First-principles data

At the r2SCAN+U level, Ag4NiF6 (No. 128) shows a rate of change of the band gap with pressure of -21.3 meV/GPa, a calculated ∂E_g/∂(ln V) of 1.21 eV, a calculated a_V (lowest direct gap) of 1.21 eV, a d ln M/d ln V of 0.00 and a bulk modulus of elasticity of 56.8 GPa.
According to r2SCAN+rVV10, C6H8CaN2O8S2 (No. 2) has a rate of change of the band gap with pressure of -48.4 meV/GPa, a calculated ∂E_g/∂(ln V) of 1.17 eV, a calculated a_V (lowest direct gap) of 0.84 eV and a bulk modulus of elasticity of 24.2 GPa.
According to r2SCAN+rVV10, C12H8FeMoN2O4 (No. 11) has a rate of change of the band gap with pressure of 5.3 meV/GPa, a calculated ∂E_g/∂(ln V) of -0.12 eV, a calculated a_V (lowest direct gap) of 0.02 eV, a d ln M/d ln V of 0.03 and a bulk modulus of elasticity of 21.7 GPa.
At the r²SCAN level, Zn6VO4(PO4)3 (No. 1) shows a rate of change of the band gap with pressure of -3.1 meV/GPa, a calculated ∂E_g/∂(ln V) of 0.10 eV, a calculated a_V (lowest direct gap) of 0.15 eV and a bulk modulus of elasticity of 33.2 GPa.
At the r²SCAN level, sodium tetrafluoridobromate(III) (No. 140) shows a rate of change of the band gap with pressure of 6.6 meV/GPa, a calculated ∂E_g/∂(ln V) of -0.22 eV, a calculated a_V (lowest direct gap) of -0.22 eV and a bulk modulus of elasticity of 33.7 GPa.
At the r2SCAN+rVV10 level, InGaSeS2 (No. 36) shows a rate of change of the band gap with pressure of -9.6 meV/GPa, a calculated ∂E_g/∂(ln V) of 0.31 eV, a calculated a_V (lowest direct gap) of 0.82 eV and a bulk modulus of elasticity of 32.6 GPa.
At the r²SCAN level, tritin tetraoxide (No. 135) shows a rate of change of the band gap with pressure of 4.8 meV/GPa, a calculated ∂E_g/∂(ln V) of -0.31 eV, a calculated a_V (lowest direct gap) of -0.95 eV and a bulk modulus of elasticity of 64.4 GPa.
According to r2SCAN+rVV10, YInSe3 (No. 156) has a rate of change of the band gap with pressure of 104 meV/GPa, a calculated ∂E_g/∂(ln V) of -3.52 eV, a calculated a_V (lowest direct gap) of -3.52 eV and a bulk modulus of elasticity of 33.9 GPa.
At the r2SCAN+rVV10 level, Cs2CuNbSe4 (No. 70) shows a rate of change of the band gap with pressure of 1.4 meV/GPa, a calculated ∂E_g/∂(ln V) of -0.02 eV, a calculated a_V (lowest direct gap) of -0.46 eV and a bulk modulus of elasticity of 18.2 GPa.
According to r2SCAN+rVV10, KEu2I5 (No. 14) has a rate of change of the band gap with pressure of -118 meV/GPa, a calculated ∂E_g/∂(ln V) of 2.49 eV, a calculated a_V (lowest direct gap) of 2.49 eV, a d ln M/d ln V of 0.00 and a bulk modulus of elasticity of 21.1 GPa.
According to r2SCAN+rVV10, Li2TlAlSe4 (No. 82) has a rate of change of the band gap with pressure of 37.3 meV/GPa, a calculated ∂E_g/∂(ln V) of -1.38 eV, a calculated a_V (lowest direct gap) of -1.38 eV and a bulk modulus of elasticity of 37.0 GPa.
According to r2SCAN+rVV10, C11H9ClCuN9 (P21/m) has a rate of change of the band gap with pressure of -61.2 meV/GPa, a calculated ∂E_g/∂(ln V) of 1.02 eV, a calculated a_V (lowest direct gap) of 0.80 eV and a bulk modulus of elasticity of 16.7 GPa.
At the r2SCAN+rVV10 level, C20H30Br2Th (No. 42) shows a rate of change of the band gap with pressure of 2.5 meV/GPa, a calculated ∂E_g/∂(ln V) of -0.03 eV, a calculated a_V (lowest direct gap) of -0.09 eV and a bulk modulus of elasticity of 11.2 GPa.
At the r2SCAN+U level, Bi2NiInO6 (No. 7) shows a rate of change of the band gap with pressure of -15.0 meV/GPa, a calculated ∂E_g/∂(ln V) of 2.03 eV, a calculated a_V (lowest direct gap) of 1.42 eV, a d ln M/d ln V of 0.66 and a bulk modulus of elasticity of 135 GPa.
At the r2SCAN+rVV10 level, PtGeSeS2 (No. 12) shows a rate of change of the band gap with pressure of -44.9 meV/GPa, a calculated ∂E_g/∂(ln V) of 1.07 eV, a calculated a_V (lowest direct gap) of 1.07 eV and a bulk modulus of elasticity of 23.8 GPa.
According to r2SCAN+rVV10, PtP2O6F2 (No. 147) has a rate of change of the band gap with pressure of 19.9 meV/GPa, a calculated ∂E_g/∂(ln V) of -0.62 eV, a calculated a_V (lowest direct gap) of -0.67 eV and a bulk modulus of elasticity of 31.0 GPa.